* KTaS3 (space group P21): HSE06 with spin-orbit coupling overall share of the conduction edge's spins on one axis in HSE06 93 %, valley splitting of the valence edge in HSE06 0.000 meV, excess of the least direct gap over the band gap with spin-orbit coupling in HSE06 0.00 eV
* hexagonal TiNbAlC (space group P-6m2, No. 187), tin replacing aluminum (next to 6 Al and 6 Nb), 1 in 8: r2SCAN+rVV10 density of states within about 0.4 eV of the Fermi level 0.357 states/eV per atom